{"formula": "CoAlSi", "sg": "Pnma", "xc": "PBEsol+DMFT at 600 K with a fixed double counting", "DMFT magnetic-ion character of the band-edge states (lesser of the two edge values, 0 if there is no gap or a broad band defines it) [%]": 0.00, "electronic heat capacity coefficient by DMFT [mJ/(mol K²)]": 4.92}
{"formula": "Ho2OSeF2", "sg": "P6_3/m", "xc": "r2SCAN meta-GGA", "vibrational entropy at 50 K [J/(mol K)]": 13.2, "vibrational entropy at 100 K [J/(mol K)]": 47.4, "vibrational entropy at 200 K [J/(mol K)]": 112.2, "vibrational entropy at 298 K [J/(mol K)]": 161.4, "vibrational entropy at 600 K [J/(mol K)]": 258.6, "vibrational entropy at 1000 K [J/(mol K)]": 333.6}
{"formula": "SmTiO3Cl", "sg": "C2/m", "xc": "r2SCAN meta-GGA", "constant-volume heat capacity at 50 K [J/(mol K)]": 23.4, "constant-volume heat capacity at 100 K [J/(mol K)]": 57.6, "constant-volume heat capacity at 200 K [J/(mol K)]": 99.6, "constant-volume heat capacity at 298 K [J/(mol K)]": 120.0, "constant-volume heat capacity at 600 K [J/(mol K)]": 140.4, "constant-volume heat capacity at 1000 K [J/(mol K)]": 146.4}
{"formula": "intermetallic NbCoRhIn", "sg": "F-43m", "xc": "r2SCAN meta-GGA", "E_above_hull [meV/atom]": 0.0, "atomisation energy per atom [eV/atom]": 5.09, "density of states at the Fermi energy [per eV per atom]": 0.14, "γ_band [mJ/(mol K²)]": 1.28, "volumetric mass density [g/cm3]": 9.84}
{"formula": "BaSr3S4", "sg": "P4/mmm", "xc": "r2SCAN meta-GGA", "lowest ω_opt(Γ) (< 0 if imaginary) [cm^-1]": 55.33, "orientation-averaged linear thermal expansion coefficient α_L(300 K) [ppm/K]": 12.99, "CTE perpendicular to c at 300 K [ppm/K]": 13.38, "linear thermal expansion coefficient parallel to the c axis at 300 K [ppm/K]": 12.21, "thermodynamic Grüneisen parameter γ_th at 300 K": 1.434, "constant-pressure heat capacity (Cp) at 300 K [J/(mol K)]": 193.20}
{"formula": "Ca2NI", "sg": "P63/mmc", "xc": "r2SCAN meta-GGA", "vibrational entropy at 50 K [J/(mol K)]": 12.0, "vibrational entropy at 100 K [J/(mol K)]": 39.6, "vibrational entropy at 200 K [J/(mol K)]": 88.0, "vibrational entropy at 298 K [J/(mol K)]": 122.8, "vibrational entropy at 600 K [J/(mol K)]": 188.8, "vibrational entropy at 1000 K [J/(mol K)]": 239.2}
{"formula": "intermetallic Ba2Pt4Zn3Ga", "sg": "P-4m2", "xc": "r2SCAN meta-GGA", "E_above_hull [meV/atom]": 45, "atomisation energy per atom [eV/atom]": 4.14, "density of states at the Fermi energy [per eV per atom]": 0.42, "γ_band [mJ/(mol K²)]": 9.9, "volumetric mass density [g/cm3]": 10.6, "E_form (SOC) [eV/atom]": -0.708}
{"formula": "intermetallic YScRhPt", "sg": "P4mm", "xc": "r2SCAN meta-GGA", "E_above_hull [meV/atom]": 104, "atomisation energy per atom [eV/atom]": 5.93, "density of states at the Fermi energy [per eV per atom]": 0.50, "γ_band [mJ/(mol K²)]": 4.68, "volumetric mass density [g/cm3]": 9.53, "E_form (SOC) [eV/atom]": -1.092}
{"formula": "intermetallic CaCoIn4", "sg": "Pmma", "xc": "r2SCAN meta-GGA", "E_above_hull [meV/atom]": 57, "atomisation energy per atom [eV/atom]": 2.98, "density of states at the Fermi energy [per eV per atom]": 0.26, "γ_band [mJ/(mol K²)]": 3.72, "volumetric mass density [g/cm3]": 6.95}
{"formula": "Sc5As2S", "sg": "Pnma", "xc": "r2SCAN meta-GGA", "E_above_hull [meV/atom]": 8, "atomisation energy per atom [eV/atom]": 4.96, "density of states at the Fermi energy [per eV per atom]": 0.62, "γ_band [mJ/(mol K²)]": 11.76, "volumetric mass density [g/cm3]": 4.46}
{"formula": "LiBaAs (lithium barium arsenide)", "sg": "P-6m2", "xc": "DFT (PBEsol)", "S_298.15 [J/(mol K)]": 107.82}
{"formula": "GdPd2Ge2 (gadolinium palladium germanide)", "sg": "I4/mmm", "xc": "r2SCAN meta-GGA", "E_above_hull [meV/atom]": 0.0, "atomisation energy per atom [eV/atom]": 4.82, "density of states at the Fermi energy [per eV per atom]": 0.47, "γ_band [mJ/(mol K²)]": 5.60, "volumetric mass density [g/cm3]": 9.31}
{"formula": "gallium orthovanadate (GaVO4)", "sg": "Cmcm", "xc": "r2SCAN meta-GGA", "lowest ω_opt(Γ) (< 0 if imaginary) [cm^-1]": 156.4, "orientation-averaged linear thermal expansion coefficient α_L(300 K) [ppm/K]": 6.201, "thermodynamic Grüneisen parameter γ_th at 300 K": 0.766, "constant-pressure heat capacity (Cp) at 300 K [J/(mol K)]": 107.40, "S_298.15 [J/(mol K)]": 98.40}
{"formula": "intermetallic Y2FeCo3", "sg": "P6_3/mmc", "xc": "r2SCAN meta-GGA", "E_above_hull [meV/atom]": 83, "atomisation energy per atom [eV/atom]": 4.58, "density of states at the Fermi energy [per eV per atom]": 0.84, "γ_band [mJ/(mol K²)]": 11.82, "volumetric mass density [g/cm3]": 7.13}
{"formula": "intermetallic Y12Cu6Sn", "sg": "Im-3", "xc": "r2SCAN meta-GGA", "E_above_hull [meV/atom]": 13, "atomisation energy per atom [eV/atom]": 4.27, "density of states at the Fermi energy [per eV per atom]": 0.75, "γ_band [mJ/(mol K²)]": 33.4, "volumetric mass density [g/cm3]": 5.38, "E_form (SOC) [eV/atom]": -0.262}
{"formula": "HfNiCuIn", "sg": "P-3m1", "xc": "r2SCAN meta-GGA", "E_above_hull [meV/atom]": 31, "atomisation energy per atom [eV/atom]": 4.65, "density of states at the Fermi energy [per eV per atom]": 0.52, "γ_band [mJ/(mol K²)]": 4.88, "volumetric mass density [g/cm3]": 10.75, "E_form (SOC) [eV/atom]": -0.324}